Compound & Symmetry & Theory & Result \\
\hline
Mg3Ag2Ga3 & Cmcm & r²SCAN & conventional cell volume (Z = 4) 604.8 Å³ \\
monoclinic CoRhO$_4$ & #10 & r2SCAN+D3(BJ) & cell volume (6 atoms) 63.84 Å³ \\
monoclinic MgCd$_2$PClI$_2$ & #6 & r2SCAN+SOC & cell volume V 235.2 Å³; number of atoms in the cell 7; volume per atom 33.59 Å³ \\
tetragonal ZrInN$_2$ & #129 & PET-MAD-S 1.6 (machine-learned potential) & unit cell volume (8 atoms) 99.72 Å³ \\
Na2Sc3Te6 & C2/m & r²SCAN & cell volume V 678.9 Å³; number of formula units Z 2 \\
trigonal SrCdSnH$_2$ & #156 & r²SCAN & conventional cell volume 96.84 Å³; number of atoms in the cell 5; volume per atom 19.37 Å³ \\
Co2TiGa & Fm-3m & HSE06 & volume of the unit cell (Z = 4) 203.8 Å³ \\
monoclinic Li$_3$NdHo$_2$Te$_6$ & #12 & r2SCAN+rVV10 & cell volume V (24 atoms) 689.3 Å³ \\